Computed values

compound, symmetry, theory, result
LaRh2B2N, I4/mmm, DFT-r2SCAN, EFG tensor eigenvalue V_zz for La -8.07 ×10²¹ V/m²; asymmetry parameter of the electric field gradient at La 0.00; magnitude of C_Q(La) 40.2 MHz; highest NQR transition frequency for La 8.62 MHz; EFG tensor eigenvalue V_zz for Rh 19.2 ×10²¹ V/m²; asymmetry parameter of the electric field gradient at Rh 0.00
Y3ScFe8, R3m, DFT-r2SCAN, EFG tensor eigenvalue V_zz for Sc -0.13 ×10²¹ V/m²; asymmetry parameter of the electric field gradient at Sc 0.00; magnitude of C_Q(Sc) 0.697 MHz; highest NQR transition frequency for Sc 0.149 MHz
NaAg(BF4)2, R-3, DFT-r2SCAN, EFG tensor eigenvalue V_zz for B -0.061 ×10²¹ V/m²; asymmetry parameter of the electric field gradient at B 0.00; magnitude of C_Q(B) 0.060 MHz; highest NQR transition frequency for B 0.030 MHz
Ce4UO8S2, R-3m, r2SCAN+rVV10, EFG tensor eigenvalue V_zz for S 2.19 ×10²¹ V/m²; asymmetry parameter of the electric field gradient at S 0.00; magnitude of C_Q(S) 3.67 MHz; highest NQR transition frequency for S 1.84 MHz
YZn10Ga2, Fmmm, DFT-r2SCAN, EFG tensor eigenvalue V_zz for Y -1.77 ×10²¹ V/m²; asymmetry parameter of the electric field gradient at Y 0.07; EFG tensor eigenvalue V_zz for Ga -3.00 ×10²¹ V/m²; asymmetry parameter of the electric field gradient at Ga 0.51; magnitude of C_Q(Ga) 12.4 MHz; highest NQR transition frequency for Ga 6.46 MHz
La2RhAu3Al4, P-4m2, DFT-r2SCAN, EFG tensor eigenvalue V_zz for La 4.93 ×10²¹ V/m²; asymmetry parameter of the electric field gradient at La 0.04; magnitude of C_Q(La) 24.6 MHz; highest NQR transition frequency for La 5.26 MHz; asymmetry parameter of the electric field gradient at Rh 0.00
Sc6RhAl3, P21/m, DFT-r2SCAN, EFG tensor eigenvalue V_zz for Rh -4.88 ×10²¹ V/m²; asymmetry parameter of the electric field gradient at Rh 0.06
Pd14PtTe, Amm2, DFT-r2SCAN, EFG tensor eigenvalue V_zz for Te 8.36 ×10²¹ V/m²; asymmetry parameter of the electric field gradient at Te 0.66